amorphous Ti53Al47 oxide by r2SCAN+rVV10 (remark: a learned potential made the glass) -> κ_min (Cahill-Pohl, 300 K) 1.3 W/m·K, Cahill-Pohl minimum thermal conductivity at high temperature 1.7 W/m·K, longitudinal speed of sound 7.18 km/s, shear sound velocity 3.83 km/s
melt-quenched amorphous hafnium aluminum lanthanum oxynitride (Hf₀.₅Al₀.₂₅La₀.₂₅O₁.₄₇₆N₀.₁₈₂) by r2SCAN+rVV10 (remark: a learned potential made the glass) -> κ_min (Cahill-Pohl, 300 K) 0.89 W/m·K, Cahill-Pohl minimum thermal conductivity at high temperature 0.99 W/m·K, longitudinal speed of sound 4.90 km/s, shear sound velocity 2.53 km/s
amorphous In74Mg26 oxide by r2SCAN+rVV10 (remark: a learned potential made the glass) -> κ_min (Cahill-Pohl, 300 K) 0.93 W/m·K, Cahill-Pohl minimum thermal conductivity at high temperature 1.0 W/m·K, longitudinal speed of sound 5.17 km/s, shear sound velocity 2.60 km/s
amorphous As26In12Te62 by r2SCAN+rVV10 (remark: a learned potential made the glass; its conductivities tend to be high) -> κ_min (Cahill-Pohl, 300 K) 0.25 W/m·K, Cahill-Pohl minimum thermal conductivity at high temperature 0.25 W/m·K, longitudinal speed of sound 2.28 km/s, shear sound velocity 1.22 km/s
melt-quenched amorphous Sn₀.₅₂In₀.₂W₀.₁₈Zn₀.₁O₁.₉₈ by r2SCAN+rVV10 (remark: a learned potential made the glass) -> κ_min (Cahill-Pohl, 300 K) 0.82 W/m·K, Cahill-Pohl minimum thermal conductivity at high temperature 0.89 W/m·K, longitudinal speed of sound 4.36 km/s, shear sound velocity 2.31 km/s
glassy Zr0.67Si0.33O1.41N0.4 by r2SCAN+rVV10 (remark: a learned potential made the glass) -> κ_min (Cahill-Pohl, 300 K) 1.1 W/m·K, Cahill-Pohl minimum thermal conductivity at high temperature 1.3 W/m·K, longitudinal speed of sound 6.06 km/s, shear sound velocity 3.22 km/s
melt-quenched amorphous Ta₀.₅₇Al₀.₄₃O₂.₀₇ by r2SCAN+rVV10 (remark: a learned potential made the glass) -> κ_min (Cahill-Pohl, 300 K) 0.90 W/m·K, Cahill-Pohl minimum thermal conductivity at high temperature 0.99 W/m·K, longitudinal speed of sound 4.65 km/s, shear sound velocity 2.56 km/s
melt-quenched amorphous Zr₀.₄₇Si₀.₂₉Y₀.₂₄O₁.₈₈ by r2SCAN+rVV10 (remark: a learned potential made the glass) -> κ_min (Cahill-Pohl, 300 K) 1.0 W/m·K, Cahill-Pohl minimum thermal conductivity at high temperature 1.2 W/m·K, longitudinal speed of sound 5.83 km/s, shear sound velocity 3.03 km/s